First-principles data

compound, space group, case, method, surface energy γ̄ (mean of top and bottom surfaces) [J/m²], directionally averaged mean tensile surface stress f [N/m]
Cr6Ge6Sc, "Amm2, no. 38", "(010) slab, top layer 2 Ge, then 2 Cr and, on the other side, top layer ScCr2Ge2, then 2 Ge", r2SCAN meta-GGA, 1.30, 0.3
NaVS2, R3m, "(0001) surface, ending in half a plane of Na over S", r2SCAN meta-GGA, 0.74, -0.3
ScRhAu2, P4/mmm, "(001) surface, ending in ScRh over 2 Au and, on the other side, ending in 2 Au over ScRh", r2SCAN meta-GGA, 1.75, 2.2
Ag2GaInSe4, "I-4, no. 82", "(110) slab, top layer Se, then AgIn and, on the other side, top layer AgGaSe2, then Se", r2SCAN+rVV10, 0.46, 0.7
Li2Sr3, "P42/mnm, no. 136", "(001) slab, top layer half a layer of Li, then Sr and, on the other side, top layer half a layer of Li, then 2 Sr", r2SCAN meta-GGA, 0.46, 0.2
beta-MoSi2, "P6222, no. 180", "(10-11) slab, top layer Si, then MoSi and, on the other side, top layer 2 Si, then Si", r2SCAN meta-GGA, 2.14, 2.6
ScTa4B6, Cmmm, "(021) surface, ending in Ta over Sc and, on the other side, ending in Ta over B", r2SCAN meta-GGA, 4.12, 2.3
Pd3Pt2Ag, P4/mmm, "(001) surface, ending in Pd over Pt, Pd and Pt and, on the other side, ending in Ag over Pd", r2SCAN meta-GGA, 1.42, 1.4